Simulation summary

| Crystal | Symmetry | Method | Hull distance [meV atom⁻¹] | Cohesive energy of the solid [eV per atom] | DOS at E_F [per eV per atom] | Bare Sommerfeld coefficient [mJ/(mol K²)] | Density [g/cm^3] |
|---|---|---|---|---|---|---|---|
| tetragonal AgCu2SiS4 | I-42m | DFT-r2SCAN | 7 | 3.87 | 0.74 | 14.00 | 4.35 |